Ba₂GeSe₄ in No. 11, Fe substituting for Ge (FeGe), 1 out of 4 by ωB97X -> net spin magnetization integrated over the cell 4 μB, maximum local spin moment 3.553 μB
La₂Ir₂In in No. 71 by r2SCAN meta-GGA -> perceptual lightness L* 73, a* 3, yellowness (b*) -4, chroma in the CIE L*a*b* colour space 5
Cs₂KPuI₆ in No. 225 by HSE06 hybrid DFT -> calculated band gap 3.10 eV
YbRh₆As₄ in No. 187 by r2SCAN meta-GGA -> Yb spin moment magnitude (with SOC) 0.16 μB, net μ_spin (SOC) 0.15 μB per formula unit
ordered Hg₀.₅Zn₀.₅Te in No. 122 by r²SCAN+rVV10 -> 1D u_rms(Hg) at 298 K 0.173 angstrom, 1D u_rms(Zn) at 298 K 0.137 angstrom, 1D u_rms(Te) at 298 K 0.124 angstrom
FeBiTe in No. 14 by HSE06 hybrid DFT (remark: doubtful: the cells may differ in a second way, such as a distortion that only some of them made, so their differences needn't come from the stated change) -> calculated lowest direct band-gap energy E_dir 1.007 eV
Rb3CoO4 in Imm2 by r2SCAN meta-GGA -> r2SCAN E_g w/o SOC 1.21 eV
benzene chromium tricarbonyl (C₉H₆CrO₃) in No. 11, vacant O site (VO), Wyckoff 4f, x = 0.43, y = 0.06, z = 0.28, chemical potentials from the competing phases the host would decompose into by r²SCAN+rVV10 with HSE06 band edges -> energy of defect formation with the Fermi level at the gap centre 3.12 eV
InSbSe in Cm by r2SCAN meta-GGA -> powder d_eff 21.2 pm/V, maximum SHG coefficient d for parallel pump and harmonic polarizations 46.0 pm/V, Miller's ratio 0.071 pm/V
Sr2MgAlIn2 in Cm, +2.25% uniaxial strain along [010] by HSE06 hybrid DFT -> lowest ω_opt(Γ) (< 0 if imaginary) 66.95 cm^-1
ordered IrAl₀.₅Ga₀.₅ in No. 225, constrained to the Ir₂ZnGa lattice by r2SCAN meta-GGA -> mean nearest-neighbour (NN) spacing 2.605 angstrom, average Al-site bond length (8 nearest neighbors) 2.605 angstrom
Ca3SiO in Pm-3m, electrons by HSE06 + spin-orbit coupling -> thermoelectric power at 300 K and a carrier density of 1e+18 cm⁻³ -339 uV/K, thermoelectric power at 300 K and a carrier density of 1e+19 cm⁻³ -159 uV/K, thermoelectric power at 300 K and a carrier density of 1e+20 cm⁻³ -52 uV/K
K2SrP4O12 in I-4, F on O's site, site 8g at 0.11 0.69 0.04, in the growth that favours it most by r²SCAN with HSE06 band edges -> formation energy (charge +1, Fermi level at VBM) -2.95 eV, formation energy (charge 0, Fermi level at VBM) 2.46 eV, formation energy (charge -1, Fermi level at VBM) 6.93 eV
Y₂Al₃ in No. 71 by r2SCAN meta-GGA -> unscreened Drude plasma energy 4.13 eV, smallest principal value of unscreened ħω_p 2.56 eV, lowest plasmon excitation energy 13.55 eV, −ε′/ε″ (633 nm) 0.02, α_s (opaque sample) 45 %, visible light transmittance of a 10 nm film 25 %
Cs₂TeSe₂ in No. 36 by DD-r²SCANH with spin-orbit coupling -> calculated band gap 1.99 eV
BaCuCoF₆ in No. 5 by r²SCAN+U -> elastic constant C11 89.7 GPa, elastic constant C12 44.6 GPa, elastic constant C13 51.9 GPa, elastic constant C22 95.4 GPa, elastic constant C23 47.5 GPa, elastic constant C33 80.7 GPa
cupric oxide (CuO) in No. 131, uniaxially strained by -0.8% along [100] by r2SCAN meta-GGA -> c 5.134 angstrom, crystallographic density D_x 6.178 g/cc, mean nearest-neighbour (NN) spacing 1.929 angstrom, shortest bond length from Cu to its first coordination sphere 1.928 angstrom, longest Cu–neighbour distance in the first coordination sphere 1.935 angstrom, average Poisson strain 0.201 %; vs experiment: unstrained CuO (tenorite, C2/c): density = 6.5 g/cm³
PdSi(011)/Ru(101̄0) stack, coincidence cell 3 by r²SCAN+rVV10 -> work per unit area to separate the interface into two free surfaces 3.87 J m⁻², shortest interfacial contact distance 2.28 angstrom, ΔΦ (PdSi relative to Ru) -0.0614 eV
PaI4 in C2/c by r²SCAN+rVV10 -> electron density-of-states effective mass 21 m_0, 300 K effective density of conduction-band states N_C 2.4e+21 per cm³, ΔE to next CB (same spin) 0.11 eV, hole DOS mass m_dh 28 m_0, 300 K effective density of valence-band states N_V 3.7e+21 per cm³, energy separation to the next valence band of the same spin 1.12 eV
ordered Sc₀.₁₂₅Al₀.₈₇₅N in No. 8, C substituting for N (CN), Wyckoff position 4b at (0.03, 0.26, 0.18) by HSE06 hybrid DFT -> full width at half maximum of the emission band at 300 K for electron capture at charge 0 0.60 eV
Cr₅N₆ in No. 193 by HSE06 hybrid DFT -> calculated band gap 0.30 eV
Sr₃Cu₂Sc₂O₅S₂ in No. 139 by r2SCAN meta-GGA -> electronic contribution to the dielectric constant 5.09, ε_ionic 40.7, refractive index n 2.26, birefringence 0.132, normal-incidence reflectivity from ε_∞ 0.149, optical polarizability 29.6 Å³ per formula unit
zinc blende indium phosphide, vacancy-Se pair (VIn–SeP) by HSE06 hybrid DFT (remark: Se_P–v_In(+1) can rearrange into a lower defect; Se_P–v_In can rearrange into a lower defect) -> trap level E_t − E_v (0/+) 0.12 eV, trap depth E_c − E_t (0/+) 1.23 eV
Fe₂Co₃PtNi₂ in No. 25 by EAM (force field) (remark: without LO-TO splitting) -> highest optical phonon frequency at Γ 300 cm^-1
half-Heusler LiMnAs by HSE06 hybrid DFT -> calculated direct gap E_g^dir 1.67 eV
Zn₂In₂F₇ in No. 12 by r2SCAN meta-GGA (remark: metallic, and in good metals electrons carry most of the heat) -> B/G ratio 2.95, compressional wave velocity 4.14 km s⁻¹, v_t 2.00 km s⁻¹, average speed of sound 2.25 km s⁻¹, Debye temperature θ_D 281 K, minimal lattice thermal conductivity (k_min) 0.80 W/m-K
Ba5Al5P in P-6m2 by r2SCAN meta-GGA (remark: metallic, and in good metals electrons carry most of the heat) -> B/G ratio 1.67, compressional wave velocity 3.76 km s⁻¹, v_t 2.17 km s⁻¹, average speed of sound 2.41 km s⁻¹, Debye temperature θ_D 230 K, minimal lattice thermal conductivity (k_min) 0.46 W/m-K
CsLuGeS₃ in No. 11 by r²SCAN+rVV10 shifted to the HSE06 gap -> calculated absorption onset relative to the band gap 0.13 eV, absorption threshold for vertical transitions at α = 10 μm⁻¹ 2.64 eV, α at 589 nm (direct transitions only) 3.8 per μm, ideal solar cell efficiency for a 0.5 μm thick absorber with direct absorption only 22.0 %
TlAuSe in No. 74 by r²SCAN+rVV10 -> plasma frequency 0.62 eV, √⟨v_F²⟩ 3.50 ×10⁵ m/s, ρλ 540 ×10⁻¹⁶ Ω m², minimum plasma frequency 0.56 eV, maximum plasma frequency 0.69 eV, product of bulk resistivity and mean free path (ρ_0λ) along the optimal axis 465 ×10⁻¹⁶ Ω m²
Ba₂Au₅Ge in No. 44 by r2SCAN meta-GGA -> plasma frequency 2.81 eV, √⟨v_F²⟩ 4.96 ×10⁵ m/s, ρλ 33.5 ×10⁻¹⁶ Ω m², minimum plasma frequency 1.83 eV, maximum plasma frequency 3.58 eV, product of bulk resistivity and mean free path (ρ_0λ) along the optimal axis 23.3 ×10⁻¹⁶ Ω m²
MgMo₃Co₄Ge₄ in No. 215 by HSE06 hybrid DFT -> calculated band gap 0.36 eV
YRuRhSn in No. 216 by HSE06 hybrid DFT -> calculated SOC-corrected band gap 0.00 eV